First-principles data

formula; symmetry; method; formation energy [eV/atom]
orthorhombic CrRh5; Cmmm; r2SCAN; -0.1
rhombohedral CrV3Se6; R3; r2SCAN; -0.9